Formula & Symmetry & Functional & abs(E_RPA − E_RPA(rock salt)) [meV per atom] \\
\hline
wurtzite CuI & P63mc & derived from the RPA on a second structure type (on r2SCAN's orbitals) & 222 \\